Within PBEsol+DMFT, cubic PdGe (P2₁3) (pressurized to 15 GPa) is found to have a γ of 0.800 mJ/(mol K²).
Within PBEsol+DMFT, tetragonal TiPt₂In (P4/mmm) (fixed ScPt₂In cell) is found to have a γ of 8.404 mJ/(mol K²).
Within PBEsol+DMFT, HfMo2C3 (P-3m1) is found to have a γ of 8.406 mJ/(mol K²).
cubic NiGaSn (F4̄3m) was studied in PBEsol+DMFT, where its γ equals 2.541 mJ/(mol K²).
HfWMn4 (F-43m) (+4.5% uniaxial strain along [111]) was studied in PBEsol+DMFT, where its γ equals 41.760 mJ/(mol K²).
Within PBEsol+DMFT, CoRu5Sn6 (C2/m) is found to have a γ of 81.07 mJ/(mol K²).
tetragonal CoCuAs (P4/nmm) was studied in PBEsol+DMFT, where its γ equals 10.224 mJ/(mol K²).
Within PBEsol+DMFT, WTiO4 (I41md) (+0.8% biaxial strain in the (001) plane) is found to have a γ of 8.826 mJ/(mol K²).
Within PBEsol+DMFT, orthorhombic IrNi₅ (Amm2) is found to have a γ of 60.72 mJ/(mol K²).
Within PBEsol+DMFT, Hf3Ta2TiN6 (P3m1) is found to have a γ of 5.11 mJ/(mol K²).
The (110) facet of tetragonal Ir₄Co₅ (I4/mmm) (t_film = 11.0 Å) was studied in PBEsol+DMFT, where its γ equals 80.649 mJ/(mol K²).
orthorhombic Fe₃B (Pnma) (under uniaxial strain of +1.5% in the [001] direction) was studied in PBEsol+DMFT, where its γ equals 45.52 mJ/(mol K²).
tetragonal Co₄Zn (I4/m) (pressurized to 16 GPa) was studied in PBEsol+DMFT, where its γ equals 45.995 mJ/(mol K²).
Within PBEsol+DMFT, trigonal Pd₂Tl₃ (P3̄m1) is found to have a γ of 3.355 mJ/(mol K²).
Within PBEsol+DMFT, monoclinic VHf₂SeS₅ (Cm) is found to have a γ of 44.028 mJ/(mol K²).
orthorhombic BaFePtP₂ (F222) (under uniaxial strain of -1.5% in the [110] direction) was studied in PBEsol+DMFT, where its γ equals 24.255 mJ/(mol K²).